## Zr4BN3 in R-3m
r2SCAN+rVV10 results
unit cell volume (hexagonal axes, Z = 3): 303.1 Å³

## MgSn2S2Se in Immm
AM05 results
volume of the unit cell: 274.3 Å³
number of atoms in the cell: 12

## Cd2AgZn in Pm
BEEF-vdW results
unit cell volume: 80.92 Å³
number of formula units Z: 1
volume per atom: 20.23 Å³

## Ag2CdSiO4 in I-42m
SevenNet-0 (machine-learned potential) results
unit cell volume: 237.0 Å³
number of formula units Z: 2

## AgCoSe2 in I-42d
HSEsol results
remark: doubtful
conventional cell volume (16 atoms): 368.6 Å³

## ZrAlFe2Ir2Ga2 in P-4m2
r²SCAN results
unit cell volume: 110.0 Å³
number of formula units Z: 1

## Sc4AuGa3 in P4/mmm
r²SCAN results
unit cell volume: 151.1 Å³
number of atoms in the cell: 8

## HfRu3B in Pm-3m
r²SCAN results
cell volume: 68.45 Å³
number of formula units Z: 1

## intermetallic La2Co3 in Cmce
r²SCAN results
conventional cell volume (20 atoms): 399.6 Å³

## La5Y3O12 in I213
HSE results
unit-cell volume (Z = 4): 1348 Å³

## Pt3Ge2 (platinum germanide) in Cmcm
GGA-PBEsol results
unit-cell volume (20 atoms): 319.6 Å³

## SrPd4Si4 (strontium palladium silicide) in I4/m
r²SCAN results
volume of the unit cell: 320.4 Å³
number of atoms in the cell: 18
volume per atom: 17.80 Å³

## InAl3N2As2 in P3m1
r²SCAN results
unit cell volume: 139.2 Å³
number of formula units Z: 1
volume per atom: 17.40 Å³

## MgZrTe3 (magnesium zirconium telluride) in R-3
r2SCAN+rVV10 results
unit cell volume (hexagonal axes): 899.4 Å³
number of formula units Z: 6

## Co2Ag2Cu in R3m
GGA-PBEsol results
conventional cell volume (hexagonal axes): 199.1 Å³
number of atoms in the cell: 15

## intermetallic ScHf4Zr3 in Pmm2
r²SCAN results
unit cell volume (Z = 1): 181.1 Å³
volume per atom: 22.64 Å³

## NaLi2Rh3S6 (sodium lithium rhodium sulfide) in R-3
GGA-PBEsol results
cell volume (hexagonal axes): 583.7 Å³
number of atoms in the cell: 36
volume per atom: 16.21 Å³

## Ni4GaAl2Si (nickel gallium aluminum silicide) in P4/mmm
r²SCAN results
conventional cell volume: 92.32 Å³
number of atoms in the cell: 8

## Rb4NaMn3Br12 (rubidium sodium manganese bromide) in Im-3m
r2SCAN+U+rVV10 results
conventional cell volume: 1220 Å³
number of atoms in the cell: 40
volume per atom: 30.50 Å³

## WMo2TaO8 (tungsten molybdenum tantalum oxide) in P2/m
GGA-PBEsol results
conventional cell volume: 133.5 Å³
number of formula units Z: 1

## ZrAl2C2 (zirconium aluminum carbide) in P63/mmc
r²SCAN results
unit cell volume: 133.7 Å³
number of formula units Z: 2

## Ni5GeSi in P4/mmm
AM05 results
unit-cell volume: 79.54 Å³
number of atoms in the cell: 7

## CaN2 in I4/mmm
r²SCAN results
unit cell volume (6 atoms): 77.40 Å³
volume per atom: 12.90 Å³

## SrAuF6 (strontium gold fluoride) in P-1
r²SCAN results
conventional cell volume (Z = 1): 106.1 Å³